First-principles data

With HSE06 + SOC, we obtain for electron carriers in ordered SrHf0.5Zr0.5O3 (Fm-3m) a maximum S²σ/τ at 300 K of 9.5 ×10¹⁰ W/(m K² s), a maximum S²σ/τ at 600 K of 33 ×10¹⁰ W/(m K² s) and a maximum S²σ/τ at 900 K of 65 ×10¹⁰ W/(m K² s).
With r2SCAN, we obtain for Nd6WO12 (R-3) a ΔE_f of -3.44 eV atom⁻¹. Experiment gives Nd6WO12 (phase not stated) a formation enthalpy of -6466 kJ/mol.
Calculations on Gd2Cu2O2TeS (P4mm) with r2SCAN yield an occupation n_3p per S atom of 4.9 and a band center ε_3p − E_VBM of occupied S states of -4.47 eV.
Calculations on arsenic dissolved at low concentration in theta-copper dialuminide (I4/mcm) with r2SCAN (remark: it replaces Al) yield a solution energy E_sol at solute saturation of 1.74 eV, a ΔV of 2.7 Å³ per solute atom and a vacancy–solute binding energy at the most strongly binding neighbor site of 0.31 eV.
With r2SCAN, we obtain for MgCoC (P3) (remark: the magnetic order is undecided) a maximum atomic magnetic moment μ_max of 1.94 μB, a magnetic polarization J of 0.46 T, an absolute value of the spin polarization at E_F of 50 % and a ferromagnetic stabilization energy relative to the lowest competing magnetic order of 0.0 meV per magnetic atom.
Calculations on ZrTi4Ru (C2/m) with r2SCAN yield an elastic stiffness C44 of 60.9 GPa, an elastic stiffness C55 of 63.3 GPa, an elastic stiffness C66 of 70.0 GPa, an elastic stiffness C15 of 0.5 GPa, an elastic stiffness C25 of -4.5 GPa and an elastic stiffness C35 of -7.6 GPa.
Calculations on the point defect Sn_As in SbAsSe3 (Pnma) with DD-RSH-CAM (remark: further charges may be stable) yield a transition level ε(-1/+1) measured from the VBM of 0.74 eV and a transition level ε(-1/+1) measured down from the CBM of 0.09 eV.
Calculations on ScZr4Os5 (R-3m) (spin-orbit: if heavy) with the Boltzmann equation for a metal (r2SCAN, scaled by Ziman's formula, with PBEsol's spin-orbit correction) yield a phonon contribution to the resistivity at 77 K from Ziman's formula with the r2SCAN functional and any spin-orbit coupling (SOC) correction of 0.53 μΩ cm.
Calculations on Heusler NbCo2Al (Fm-3m) with PBEsol+DMFT yield a calculated energy band gap of 0.00 eV.
Calculations on Mg6TiO8 (Fm-3m) (+0.75% uniaxial strain along [001]) with PBEsol yield a mean atomic volume of 10.0 A^3/atom.
With r2SCAN, we obtain for BaCoAuP (P4/nmm) a compression modulus of 75 GPa.
With r2SCAN, we obtain for Sc2Ir3Ga5 (Cmc21) a DOS at E_F of 0.43 per eV per atom.
With PBEsol+DMFT at 600 K with a fixed double counting, we obtain for iron telluride (P6_3/mmc) (double counting: fixed, bands: pbesol, kelvin: 600) a magnetic-ion share of the DMFT DOS at the gap edge where that share is smaller (0 if gapless or if a wide band sets the gap) of 0.00 % and an average long-lived magnetic moment of the Fe atoms from DMFT of 2.34 μB.
With HSE06 + SOC, we obtain for electron carriers in YAg(CO3)2 (C2/c) an absolute Seebeck coefficient S(T = 300 K) at doping level N = 1e+18 cm⁻³ of -468 μV/K, an absolute Seebeck coefficient S(T = 300 K) at doping level N = 1e+19 cm⁻³ of -273 μV/K, an absolute Seebeck coefficient S(T = 300 K) at doping level N = 1e+20 cm⁻³ of -106 μV/K and an absolute Seebeck coefficient S(T = 300 K) at doping level N = 1e+21 cm⁻³ of -27 μV/K.
Calculations on La2Al2GeS8 (Cmc2_1) with r2SCAN yield an elastic stiffness C11 of 115 GPa, an elastic stiffness C12 of 48.4 GPa, an elastic stiffness C13 of 32.3 GPa, an elastic stiffness C22 of 105 GPa, an elastic stiffness C23 of 28.8 GPa and an elastic stiffness C33 of 64.8 GPa.
Calculations on ordered Sn0.5Ge3.5C (I-4m2) with r2SCAN yield a unit-cell parameter a of 3.725 Å, a unit cell dimension c of 27.57 Å, a D_calc of 5.652 g/cm³, a mean nearest-neighbour distance of 2.255 Å, a minimum first-shell distance around Sn of 2.598 Å and a longest center-to-vertex distance in the Sn coordination polyhedron of 2.598 Å.
Calculations on Rb4Ce3YS8 (R-3m) with r2SCAN+rVV10 yield an effective mass of electrons of 1.10 m0.
With r2SCAN, we obtain for SrYIO6 (P-31c) an E_above_hull of 21 meV/atom, a cohesive energy of 4.77 eV atom⁻¹, a D_calc of 4.82 g/cm³ and a spin-orbit-corrected formation energy per atom of -2.069 eV atom⁻¹.
With r2SCAN, we obtain for CaScSe2 (P4/nmm) a reflectance at 450 nm of 13 %, a reflectance at 550 nm of 9 %, a reflectance at 633 nm of 7 % and a reflectance at 650 nm of 10 %.
With r2SCAN+rVV10, we obtain for ordered BiGaS1.5Te1.5 (R3m) a ΔE_f of -0.33 eV atom⁻¹.
With r2SCAN, we obtain for CaYZn10 (Pmmm) a mean Bader charge on calcium atoms of 1.36 e, a mean Bader charge on yttrium atoms of 1.64 e and a mean Bader charge on zinc atoms of -0.30 e.
With r2SCAN+rVV10, we obtain for C20H8N2S4 (P2_1) a ΔE_f of 0.10 eV atom⁻¹.
With r2SCAN+U+rVV10, we obtain for molybdenum oxytrichloride (P2_1/c) a highest lattice vibrational frequency of 1057 cm-1, a highest Γ-point LO phonon wavenumber of 1057 cm-1, a mean vibrational frequency of 244 cm-1, a first-moment Debye temperature of 469 K, a widest gap in the phonon density of states of 629 cm-1 and a zero-point energy (ZPE) of 45.5 meV/atom.
With AM05, we obtain for h-TiAl2 (-3% biaxial strain in the (100) plane) a calculated energy band gap of 0.00 eV.